DFT results

Rb2SnSeS2 (#12); r2SCAN+rVV10; unit cell volume (24 atoms) 798.7 Å³
zinc metagermanate ilmenite; optB88-vdW; unit cell volume (hexagonal axes) 309.7 Å³; number of atoms in the cell 30
Ag2CdGeTe2S2 (#5); r²SCAN; unit cell volume (16 atoms) 433.9 Å³
Cs6OTe2 (#164); PBEsol; unit cell volume (9 atoms) 368.5 Å³
CdHgSTe (#160); PBEsol; unit cell volume (hexagonal axes) 356.0 Å³; number of atoms in the cell 12; volume per atom 29.66 Å³
B1 potassium hydride; PBE; unit cell volume (Z = 4) 184.7 Å³
Mo2WTiSi4 (#25); HSE12; unit cell volume (Z = 1) 116.5 Å³
Cs2AgCl4 (I4/mmm); r2SCAN+rVV10; unit cell volume (Z = 4) 878.1 Å³
Ni2MnCl6 (C2/m); r2SCAN+U+rVV10; unit cell volume 376.0 Å³; number of formula units Z 2
CdHgBr4 (#115); PBEsol+D3(BJ); unit cell volume 183.1 Å³; number of atoms in the cell 6; volume per atom 30.52 Å³
Ti4NbNi4P4 (#87); r²SCAN; unit cell volume (26 atoms) 334.6 Å³
Nb4VSi3 (I4/mcm); r²SCAN; unit cell volume 489.9 Å³; number of atoms in the cell 32